Within r²SCAN+rVV10, a nanosheet of monoclinic W2SnS5Te in Cm (1 monolayer) is found to have an energy of cleavage of 0.34 J/m².